DFT results

## cubic Ru6Zr5As6 (Im-3m)
PBE results
unit-cell volume: 568.8 Å³
number of formula units Z: 2

## hexagonal Zn5Au (P-62m)
r2SCAN results
volume of the conventional unit cell (Z = 1): 87.06 Å³

## orthorhombic Pd3Cs2S4 (Fmmm)
r2SCAN results
cell volume V (36 atoms): 973.1 Å³
volume per atom: 27.03 Å³

## orthorhombic SnCuBa (Imm2)
PBEsol results
volume of the conventional unit cell: 317.9 Å³
number of formula units Z: 4

## monoclinic TiHf3O8 (P2)
r2SCAN results
unit cell volume: 140.5 Å³
number of formula units Z: 1

## trigonal Pt2Sn2TiTe10 (P3m1)
rev-vdW-DF2 results
volume of the unit cell: 420.3 Å³
number of atoms in the cell: 15
volume per atom: 28.02 Å³

## tetragonal Li2Ca2SeTeF2 (P4mm)
vdW-DF results
unit cell volume (Z = 1): 158.7 Å³
volume per atom: 19.83 Å³

## cubic HgCaKSb (P-43m)
r2SCAN results
unit cell volume: 502.4 Å³
number of atoms in the cell: 16

## monoclinic InSr2F7 (P21/c)
r2SCAN results
cell volume V: 557.2 Å³
number of atoms in the cell: 40

## rhombohedral InCdSrSbO6 (R3)
HSE06 results
cell volume (hexagonal axes): 411.0 Å³
number of atoms in the cell: 30

## monoclinic Si4GeSn3 (P2)
TPSS results
unit cell volume: 207.6 Å³
number of formula units Z: 1

## La2YAlO6 (P4/mmm)
PBEsol results
volume of the conventional unit cell (Z = 1): 132.0 Å³

## YScAl2C2O2 (R-3m)
r2SCAN results
volume of the conventional unit cell (hexagonal axes): 298.6 Å³
number of formula units Z: 3

## Pb3ZnSSe3 (Amm2)
r²SCAN+rVV10+SOC results
unit-cell volume (Z = 2): 435.7 Å³

## B2 TiRu (Pm-3m)
PBEsol results
unit cell volume: 28.20 Å³
number of formula units Z: 1

## cubic NiCo3 (Pm-3m)
EAM (force field) results
volume of the unit cell: 44.38 Å³
number of formula units Z: 1